Simulation summary

Q: What does r2SCAN give for Li4CaYb2As2P2 in Immm?
A: The average Bader volume of Li is 3.4 Å3, the average Bader volume of Ca is 14.3 Å3, the average Bader volume of Yb is 16.9 Å3, the average Bader volume of As is 38.4 Å3 and the average Bader volume of P is 30.5 Å3.

Q: What does r2SCAN+U give for LiInNpCl6 in P-31c?
A: The Li–Cl nearest-neighbor distance is 2.60 Å, the Np–Cl nearest-neighbor distance is 2.62 Å and the In–Cl nearest-neighbor distance is 3.16 Å.

Task: estimate the PBEsol result for AlAs2In3N2 in Pmm2.
Answer: cell volume per atom 19.5 Å3/atom

Q: What does GFN1-xTB (tight binding) give for C6NbTi5 in P-3m1?
A: The lowest q = 0 optical phonon frequency ν_opt (minus sign if imaginary) is 96.56 cm-1.